## K2Al2Sb2O7 [P-3m1]
HSE results
magnetization M: 0.00 Bohr magnetons per atom